Calculations on triclinic ZrTi2Mo18Se24 (zirconium titanium molybdenum selenide) [P-1] with DFT-r2SCAN yield a shear modulus of 35 GPa and a Young's modulus of 88 GPa.

With r²SCAN+SOC, we obtain for tetragonal Mg3MnTe4 (magnesium manganese telluride) [P-4m2] a magnetic anisotropy constant of -0.0094 MJ/m³ and a magnetic anisotropy energy of -0.015 meV per magnetic atom.

With PET-OMAD-S (machine-learned potential), we obtain for orthorhombic Sc3GeTe2 [Immm] (with the lattice vectors of Sc3SiTe2) a lowest optical phonon at the zone centre (negative if imaginary) of 70.40 cm⁻¹.

Calculations on tetragonal Ti2VAu intermetallic [P4/mmm] with r²SCAN+SOC yield an orbital moments (spins along c, V) of -0.019 μB, an orbital moments (spins along a, Ti) of 0.002 μB and an orbital moments (spins along a, V) of -0.020 μB.